Simulation summary

Task: estimate the r2SCAN meta-GGA result for Y2Cu2O2TeSe (P4mm).
Answer: unit cell volume 139.8 Å³ and number of atoms in the cell 8

Q: What does r2SCAN meta-GGA give for CdY2SiO6 (R-3)?
A: The unit cell volume (hexagonal axes) is 348.7 Å³ and the number of formula units Z is 3.

Q: What does HSE06 hybrid DFT give for Ag$_{2}$CoGaSc$_{4}$ (R-3m)?
A: The unit cell volume (hexagonal axes, Z = 3) is 445.1 Å³.

Task: estimate the r2SCAN meta-GGA result for BaInN (P4/nmm).
Answer: unit cell volume (Z = 2) 143.8 Å³

Task: estimate the r2SCAN meta-GGA result for Au$_{2}$In$_{4}$Mg$_{5}$ (Pbam).
Answer: unit cell volume 464.2 Å³ and number of formula units Z 2

Task: estimate the r2SCAN+rVV10 result for sodium tetrachlorobismuthate (P2$_{1}$2$_{1}$2).
Answer: unit cell volume 333.1 Å³ and number of atoms in the cell 12

Q: What does DFT-LDA give for PbSiGe2 (Pmm2)?
A: The unit cell volume (4 atoms) is 98.49 Å³.

Q: What does DFT (PBEsol) give for CCr$_{2}$NNb$_{2}$ (P4mm)?
A: The unit cell volume is 66.54 Å³ and the number of formula units Z is 1.

Q: What does DFT (PBEsol) give for ordered Ge$_{1.5}$Si$_{1.5}$N$_{4}$ (C2)?
A: The unit cell volume (28 atoms) is 291.8 Å³.

Task: estimate the r2SCAN+U result for CaMnO$_{6}$Tc$_{2}$ (P4$_{2}$/nmc).
Answer: unit cell volume (40 atoms) 448.8 Å³

Task: estimate the r2SCAN meta-GGA result for Al$_{3}$Ir$_{4}$Ta (P4/mmm).
Answer: unit cell volume 115.1 Å³ and number of atoms in the cell 8

Q: What does HSE06 hybrid DFT give for F$_{3}$ISn$_{2}$ (C222$_{1}$)?
A: The unit cell volume (Z = 4) is 589.2 Å³.

Q: What does r2SCAN+rVV10 give for GeSnSSe (Pmm2)?
A: The unit cell volume is 186.0 Å³ and the number of atoms in the cell is 8.

Q: What does DFT-LDA give for Cd$_{4}$Mg$_{2}$SSe$_{4}$Te (C2/m)?
A: The unit cell volume is 524.2 Å³ and the number of formula units Z is 2.

Task: estimate the r2SCAN meta-GGA result for Cu$_{4}$Ge$_{4}$Sc$_{3}$ (Immm).
Answer: unit cell volume (22 atoms) 345.8 Å³

Task: estimate the r2SCAN meta-GGA result for Co$_{3}$InSc$_{2}$ (P6$_{3}$/mmc).
Answer: unit cell volume (12 atoms) 191.3 Å³